{"formula": "ordered Sr1.5Ca0.5MnO4", "sg": "P4mm", "xc": "r2SCAN+U", "hole eff. mass (ab plane) [m_0]": 3.3, "effective mass of holes in the c direction [m_0]": 1.2}
{"formula": "SnRb4O3", "sg": "Cc", "xc": "r2SCAN+rVV10", "m_h* along b [m_0]": 1.8, "[101] hole mass [m_0]": 3.5, "hole effective mass m_h* at 3° to the [10−1] axis [m_0]": 13}